| crystal | space group | system | theory | remark | result | expt. |
|---|---|---|---|---|---|---|
| tetragonal Nb2WRh9 | P4/mmm, no. 123 | - | DFT-r2SCAN | - | Drude plasma energy ħΩ_p 5.25 eV; √⟨v_F²⟩ 5.45 ×10⁵ m/s; ρλ 10.3 ×10⁻¹⁶ Ω m²; minimum plasma frequency 5.00 eV; maximum plasma frequency 5.37 eV; product of resistivity and electron mean free path along the most favourable axis 9.82 ×10⁻¹⁶ Ω m² | - |
| orthorhombic ZnGaAlO4 | Imma, no. 74 | fluorine replacing oxygen (FO), 8h position, fractional coordinates 0, 0.03, 0.24, optimal growth conditions for forming this defect | r²SCAN with HSE06 band edges | - | E_form (EF at midgap) -0.23 eV | - |
| spinel CdIn2O4 | - | - | DFT-PBE | - | enthalpy of formation -1.44 eV/atom | - |
| triclinic C16H16N4O3 | P-1, no. 2 | - | r²SCAN+rVV10 | - | mean atoms-in-molecules (AIM) charge on C 0.32 e; mean atoms-in-molecules (AIM) charge on H 0.14 e; mean atoms-in-molecules (AIM) charge on O -1.23 e; mean atoms-in-molecules (AIM) charge on N -0.95 e | - |
| monoclinic AlGa3N4 (010) [wurtzite (11-20)] on a tetragonal copper indium sulfide (103) substrate | - | - | r²SCAN+rVV10 with HSE06 band edges | - | VBO (AlGa3N4 − CuInS2) -1.25 eV; CBO (AlGa3N4 − CuInS2) 1.29 eV | - |
| tetragonal ordered Sc2PSe0.5S0.5 | I-4m2, no. 119 | - | DFT-r2SCAN | - | shear modulus G 68.0 GPa; modulus of elasticity in tension 166 GPa; transverse contraction ratio 0.22; theoretical density 3.87 g/cm³; bulk modulus 97.9 GPa; elastic anisotropy index Aᵁ 0.39 | - |
| monoclinic Sc3Te2S2 | C2/m, no. 12 | - | DFT-r2SCAN | - | main component Vzz of the EFG tensor at Te 3.47 ×10²¹ V/m²; η of the EFG at Te 0.67; main component Vzz of the EFG tensor at S -1.82 ×10²¹ V/m²; η of the EFG at S 0.59; modulus of the sulfur nuclear quadrupole coupling e²Qq/h 3.06 MHz; max. NQR freq. (S) 1.62 MHz | - |
| phenakite (Be2SiO4) | - | - | BLYP | of the electrons alone, at long wavelengths | refr. index 1.68; Δn 0.0159 | refractive index = 1.654 (phenacite, at 589 nm, single listed index), size of the birefringence = 0.016 (phenakite, single crystal, at 589 nm) |